First-principles data

Crystal & Functional & Remark & Result \\
\hline
BeSiN₂ (010) deposited on InNbO₄ (010) & r2SCAN+rVV10 & - & ideal work of separation 2.50 J/m^2; shortest film–substrate distance 1.65 Å; interface dipole potential 0.575 eV \\
R-3m NaHoS2(10-11) on Pnma Ca2Si(001) & r2SCAN+rVV10 & - & ideal work of separation 0.844 J/m^2; shortest film–substrate distance 2.68 Å; interface dipole potential 0.171 eV \\
Ba₄As₂O (001) deposited on AlGaN₂ (010) [wurtzite (10-10)] & r2SCAN+rVV10 & - & ideal work of separation 1.58 J/m^2; shortest film–substrate distance 2.49 Å; interface dipole potential -1.89 eV \\
In(101) on LiYF4(112) (scheelite structure) & r2SCAN+rVV10 & this method failed a lab check: a work of adhesion's change between two substrates & ideal work of separation 0.30 J/m^2; metal–substrate work of adhesion Wa (not exceeding 2σ_metal) 0.30 J/m^2; contact angle 114 degrees \\
hexagonal NbN (101̄0) deposited on Ta₂C (011̄1) & r2SCAN+rVV10 & - & ideal work of separation 3.62 J/m^2; shortest film–substrate distance 2.04 Å; contact potential difference (CPD) 0.926 eV \\
SrO (110) (rock salt type)–AgMg (110) interface & r2SCAN+rVV10 & this method failed a lab check: a work of adhesion's change between two substrates & ideal work of separation 1.38 J/m^2; metal–substrate work of adhesion Wa (not exceeding 2σ_metal) 1.38 J/m^2; contact angle 74.5 degrees \\
Pm-3n Nb3Au(111) on Pnma TiSi(001) & r2SCAN+rVV10 & - & ideal work of separation 3.98 J/m^2; shortest film–substrate distance 2.49 Å; contact potential difference (CPD) 0.01 eV \\
ZrB₁₂ (100) deposited on AlN (112̄0) & r2SCAN+rVV10 & this method failed a lab check: work of separation & ideal work of separation 3.51 J/m^2 \\
Sb₂Se₃ (100) deposited on ZnSnAs₂ (110) & r2SCAN+rVV10 & - & ideal work of separation 0.498 J/m^2; shortest film–substrate distance 2.42 Å; interface dipole potential -0.314 eV \\
Ni(111) on PbF2(111) (fluorite structure) & r2SCAN+rVV10 & this method failed a lab check: a work of adhesion's change between two substrates & ideal work of separation 0.84 J/m^2; metal–substrate work of adhesion Wa (not exceeding 2σ_metal) 0.84 J/m^2; contact angle 131 degrees \\
LaCuO₂ (011̄2) deposited on CuGaO₂ (011̄2) & r2SCAN+rVV10 & - & ideal work of separation 1.28 J/m^2; shortest film–substrate distance 1.96 Å; interface dipole potential -1.70 eV \\
K-terminated KMgF₃ (001) (cubic perovskite type)–Cu (111) interface & r2SCAN+rVV10 & this method failed a lab check: a work of adhesion's change between two substrates & ideal work of separation 0.320 J/m^2; metal–substrate work of adhesion Wa (not exceeding 2σ_metal) 0.318 J/m^2; contact angle 146 degrees \\